DFT results

Li<sub>2</sub>SrBi<sub>2</sub> in P4/nmm was studied in r2SCAN+rVV10, where its unit cell volume equals 265.7 Å³, its number of formula units Z equals 2 and its volume per atom equals 26.57 Å³. IrPd in P4/mmm was studied in DFT (LDA), where its unit cell volume (2 atoms) equals 27.76 Å³ and its volume per atom equals 13.88 Å³. Within Stillinger-Weber (force field), CdHg<sub>4</sub>SSe<sub>4</sub> in Imm2 is found to have a unit cell volume of 548.9 Å³ and a number of formula units Z of 2. Within DFT-PBEsol, NaLaTi<sub>2</sub>O<sub>6</sub> in R3 is found to have a unit cell volume (hexagonal axes, 30 atoms) of 342.8 Å³.